DFT results

Calculations on orthorhombic Nd2TeO6 in No. 19 with r²SCAN yield an occupation n_5d per Nd atom of 1.1, a neodymium 5d band centre (filled states only, valence band top at zero) of -2.29 eV, an occupation n_5s per Te atom of 0.7, a tellurium 5s band centre (filled states only, valence band top at zero) of -8.63 eV, an occupation n_5p per Te atom of 1.2 and a tellurium 5p band centre (filled states only, valence band top at zero) of -4.76 eV.
Calculations on KPb2 in P63/mmc with r²SCAN yield an occupation n_3p per K atom of 6.0, an EF-referenced center of mass of the occupied K 3p partial DOS of -15.27 eV, an occupation n_6s per Pb atom of 1.8, an EF-referenced center of mass of the occupied Pb 6s partial DOS of -8.19 eV, an occupation n_6p per Pb atom of 2.5 and an EF-referenced center of mass of the occupied Pb 6p partial DOS of -1.96 eV.